First-principles data

Q: What does r2SCAN+U shifted to the HSE06 gap give for rhombohedral AsCsNiO4 [R-3, no. 148]?
A: The n(E ⊥ c) at 589 nm is 1.78 and the refractive index at 589 nm for light polarized along c is 1.75.

Task: estimate the r2SCAN+U+rVV10 shifted to the HSE06 gap result for monoclinic CdCl6RbV [C2, no. 5].
Answer: refractive index at 11° from [001] at a wavelength of 589 nm 1.73, RI at 589 nm (vibration direction 12° from a) 1.75 and n (E ∥ b, λ = 589 nm) 1.76